First-principles data

- GaBP$_{2}$ in P$\bar{4}$m2, no. 115: PBEsol on HSE06 bands+SOC (remark: doubtful) 300 K electron mobility parallel to the basal plane 989.3 cm² V⁻¹ s⁻¹, mobility of holes in the c direction at 300 K 813.0 cm² V⁻¹ s⁻¹